r²SCAN+rVV10 gives tetragonal Sn2GaNb5 [I4/mcm, no. 140] a formation energy of -0.34 eV per atom. SOGGA gives orthorhombic Rh2Ge [Pnma, no. 62] (remark: doubtful: it includes the strain energy of another functional's geometry) a formation energy of -0.52 eV per atom.